Computed values

CsYCoS3 (Cmcm); r2SCAN+rVV10; energy offset ΔE to the next same-spin valence band 0.10 eV
SrCaCoF7 (strontium calcium cobalt fluoride) (Pnma, No. 62); r2SCAN+U; energy offset ΔE to the next same-spin valence band 0.00 eV
Mg14NiMnO16 (magnesium nickel manganese oxide) (Pmmm, No. 47); r2SCAN+U; energy offset ΔE to the next same-spin valence band 0.12 eV
MgInVO4 (magnesium indium vanadium oxide) (P4_122, No. 91); r2SCAN+U; energy offset ΔE to the next same-spin valence band 0.00 eV
Ca2TiReO6 (calcium titanium rhenium oxide) (P2_1/m, No. 11); r2SCAN+U; energy offset ΔE to the next same-spin valence band 0.00 eV
FePO4 (Cmcm); r2SCAN+U; energy offset ΔE to the next same-spin valence band 0.15 eV
RbInPaCl6 (rubidium indium protactinium chloride) (P-31c, No. 163); r2SCAN+rVV10; energy offset ΔE to the next same-spin valence band 0.00 eV; energy spacing ΔE between the α- and β-spin valence-band tops 1.66 eV
LiMnHfS4 (lithium manganese hafnium sulfide) (Imma, No. 74); DFT-r2SCAN; energy offset ΔE to the next same-spin valence band 0.28 eV
Cs4TlCa3Br12 (cesium thallium calcium bromide) (Im-3m, No. 229); r2SCAN+rVV10; energy offset ΔE to the next same-spin valence band 1.20 eV
CsLi2CeBr6 (cesium lithium cerium bromide) (R-3, No. 148); r2SCAN+U; energy offset ΔE to the next same-spin valence band 1.49 eV; energy spacing ΔE between the α- and β-spin valence-band tops 1.47 eV
TlRhF5 (thallium rhodium fluoride) (C2/c, No. 15); DFT-r2SCAN; energy offset ΔE to the next same-spin valence band 0.00 eV
MgNiW2O8 (magnesium nickel tungsten oxide) (P1, No. 1); r2SCAN+U; energy offset ΔE to the next same-spin valence band 0.07 eV
AlW3O8 (aluminum tungsten oxide) (P-1, No. 2); r2SCAN+U; energy offset ΔE to the next same-spin valence band 0.03 eV
Cs3Mn2Br2Cl5 (I4/mmm); r2SCAN+U+rVV10; energy offset ΔE to the next same-spin valence band 0.00 eV
MnIn2Zr2Se6 (manganese indium zirconium selenide) (C2/m, No. 12); r2SCAN+rVV10; energy offset ΔE to the next same-spin valence band 0.56 eV
KPuTiO6 (potassium plutonium titanium oxide) (P-31c, No. 163); DFT-r2SCAN; energy offset ΔE to the next same-spin valence band 0.00 eV